Computed values

compound	space group	theory	result
Ti6MoWGe4	C2/m	HSE12s	unit cell volume 367.7 Å³; number of formula units Z 2
orthorhombic Mn2 Pb1 Se1 Te2	Imm2	r²SCAN	cell volume V (Z = 2) 411.1 Å³
cubic Rh4 Sb12 Sr1	Im-3	r²SCAN	unit cell volume 831.0 Å³; number of atoms in the cell 34
monoclinic Au1 Ga1 O8 Se2	C2/m	HSE12s	cell volume V (Z = 2) 377.7 Å³
CsAuBr2	C2/m	optB88-vdW	volume of the unit cell (8 atoms) 449.0 Å³
tetragonal Au4 Ba1 O8 Sr1	I-4	GGA-PBE	unit cell volume 427.3 Å³; number of formula units Z 2
monoclinic Cl4 Hg1 In2 Pb1	C2/m	HSE	unit cell volume (16 atoms) 517.4 Å³
Ba3SrZr2O8	Amm2	r²SCAN	volume of the conventional unit cell 464.7 Å³; number of formula units Z 2; volume per atom 16.60 Å³
orthorhombic As2 B2 Ga1 P1	Amm2	rVV10	cell volume 495.7 Å³; number of formula units Z 4; volume per atom 20.65 Å³
Ba2Rh2Zn	R-3m	r2SCAN+rVV10	cell volume V (hexagonal axes, Z = 3) 485.5 Å³
trigonal Cd2 Se1 Te1	P3m1	GGA-PBE	unit cell volume (4 atoms) 132.9 Å³
Bi7Ga16MoS32	I4	r²SCAN	unit cell volume 2752 Å³; number of formula units Z 2; volume per atom 24.57 Å³